{"formula": "RuTi3", "sg": "Immm", "xc": "HSE06", "lowest Γ-point phonon frequency excluding acoustic modes (imaginary reported as negative) [cm⁻¹]": 179.0}
{"formula": "ordered Si0.5Ge0.5O2", "sg": "Cc", "case": "+1.6% (001) biaxial strain", "xc": "PET-OMat-S (machine-learned potential)", "volume per atom [Å³ per atom]": 16.7}
{"formula": "Gd6FeBi2", "sg": "P-62m", "xc": "r²SCAN+rVV10", "magnetization M [Bohr magnetons per atom]": 5.12}
{"formula": "antiperovskite SnSr3O", "case": "vacancy on the oxygen sublattice (VO), in the growth limit that most favours this defect", "xc": "r²SCAN+rVV10 with HSE06 band edges", "remark": "further charges may be stable", "formation energy E_f of the defect with charge +1 for a Fermi level at the top of the valence band [eV]": 0.58, "formation energy E_f of the defect with charge 0 for a Fermi level at the top of the valence band [eV]": 0.73}
{"formula": "AgZnAsO4", "sg": "I-4", "xc": "r²SCAN", "volume per atom [Å³ per atom]": 14.6}
{"formula": "C18H28Br2", "sg": "P-1", "xc": "r²SCAN+rVV10", "average Bader volume of C [Å³]": 9.0, "average Bader volume of H [Å³]": 6.8, "average Bader volume of Br [Å³]": 32.9}
{"formula": "1L-ZrS2 contacted by Ti2CCl2", "xc": "r²SCAN+rVV10", "unrelaxed work of separation W_sep [J/m^2]": 0.243, "interfacial spacing [Å]": 3.32, "work function Φ of the contact [eV]": 4.65, "sheet-induced vacuum level shift [eV]": 0.668}
{"formula": "AgAuP3", "sg": "C2/m", "case": "electrons", "xc": "HSE06 + SOC", "Seebeck coefficient at room temperature and a carrier concentration of 1e+18 cm⁻³ [μV/K]": -349, "Seebeck coefficient at room temperature and a carrier concentration of 1e+19 cm⁻³ [μV/K]": -164, "Seebeck coefficient at room temperature and a carrier concentration of 1e+20 cm⁻³ [μV/K]": -44}